First-principles data

Compound; Symmetry; System; Method; Remark; Result
PbAl2SnO6; P4/mmm, No. 123; at the lattice parameters of BaAl2SnO6; HSE06; -; computed band gap 0.00 eV
In4Sn3O12; P1, No. 1; -; r2SCAN; -; "rms displacement along one axis at 0 K (In) 0.033 Å; rms displacement along one axis at 0 K (Sn) 0.031 Å; rms displacement along one axis at 0 K (O) 0.055 Å"
La2Ir5Ge4; Fmmm, No. 69; -; r2SCAN; -; resistivity times mean free path along worst axis 36.1 ×10⁻¹⁶ Ω m²
ordered Ba0.4Sr0.4Ca0.2TiO3; Pm, No. 6; -; r2SCAN; -; "energy above hull 17 meV/atom; cohesive energy 6.45 eV/atom; density 5.23 g/cm³"
LaYPd2; P4/mmm, No. 123; -; PET-OMat-S (machine-learned potential); without LO-TO splitting; highest zone-center phonon frequency 156 cm-1
Sr3Si2As4; C2/c, No. 15; -; LDA; doubtful: it includes the strain energy of another functional's geometry; formation energy -0.93 eV/atom
Ta2CoAl3; R-3m, No. 166; (01-12) face, outermost layer half a layer of Ta, subsurface 2 Al; r2SCAN; -; work function 4.09 eV
Pd12Cu6Sb; R-3, No. 148; -; r2SCAN+rVV10; -; "shear modulus 47 GPa; Young's modulus 129 GPa"
Sc2GeTe; R-3m, No. 166; neutral vacancy on the tellurium sublattice, Te-rich; r2SCAN; -; formation energy 3.67 eV
VNICl3; P-1, No. 2; temp. 300 K; r2SCAN+U+rVV10; -; "median free path (heat carriers) 14 nm; median speed (heat carriers) 1.6 km/s; median lifetime (heat carriers) 8.1 ps"
BaVN3; Cmcm, No. 63; (100) face, thickness t = 8.5 Å; r2SCAN; doubtful: it includes the strain energy of another functional's geometry; surface energy 1.26 J/m2
ordered LaNi2Sb0.5P1.5; P-4m2, No. 115; Mössbauer hyperfine parameters of 121Sb; r2SCAN; -; "isomer shift against InSb (Sb) 0.32 mm/s; quadrupole coupling (Sb) 11.37 mm/s; field gradient Vzz (Sb) -25.9 ×10²¹ V/m²; field gradient's asymmetry (Sb) 0.00"
orthorhombic Ca2Sn; -; -; r2SCAN shifted to the HSE06 gap; -; "computed onset above band gap 0.72 eV; onset of direct absorption at 10 per μm 1.50 eV; direct absorption at 589 nm 69 per μm; efficiency of an ideal solar cell 0.5 μm thick by direct absorption 5.7 %"
ReTcO6; Fm-3m; -; r2SCAN; -; "shear modulus 133 GPa; Young's modulus 339 GPa"
Sc2Pd3Cu4; C2/m, No. 12; -; r2SCAN; -; mean interband ε2 from 800 to 2500 nm 30
GaHfSbO6; P321, No. 150; -; r2SCAN+rVV10; -; formation energy -2.52 eV/atom